Calculated properties

According to r2SCAN, Cs3Bi(AsO4)2 (P-3m1) has a cell volume V of 275.5 Å³, a number of formula units Z of 1 and a volume per atom of 19.68 Å³.